First-principles data

Crystal, Symmetry, Method, Barrier to sliding [meV/Å²], "Barrier to sliding, at the harder gap if there are two [meV/Å²]"
CaNi, R-3m, r²SCAN+rVV10, 1.30, 1.30